BaZnSnS4 (Fdd2), Al on Sn's site, site 16b at 0.07 0.38 0.29; HSE06 hybrid DFT; trap level E_t − E_v (+/-): 0.85 eV; trap depth E_c − E_t (+/-): 2.57 eV
zircon (ZrSiO4), Al_{Si}-Vac_{O} complex; HSE06 hybrid DFT; trap level E_t − E_v (-/2-): 6.26 eV; trap depth E_c − E_t (-/2-): 0.19 eV